First-principles data

CaGa2O(BO3)2 (space group Ama2) by HSE06 -> magnetic moment 0.00 μB per atom
LiSr$_2$H$_4$ (space group I4/mmm, tetragonal) by r2SCAN -> magnetic moment 0.14 μB per atom
RbK(IO3)2 (space group R3m, rhombohedral) by r2SCAN -> magnetic moment 0.00 μB per atom
LiBa$_2$YSi$_2$ (space group P-4m2, tetragonal) by r2SCAN+rVV10 -> magnetic moment 0.00 μB per atom
HfCoC$_2$ (space group P4/nmm, tetragonal) by r2SCAN -> magnetic moment 0.00 μB per atom
β-barium hexafluorozirconate by r2SCAN -> magnetic moment 0.00 μB per atom
NaLiPbO3 (space group C2/m) by PBEsol -> magnetic moment 0.00 μB per atom
Lu$_2$Zn$_3$P$_4$ (space group P6$_3$/mmc, hexagonal) by r2SCAN -> magnetic moment 0.00 μB per atom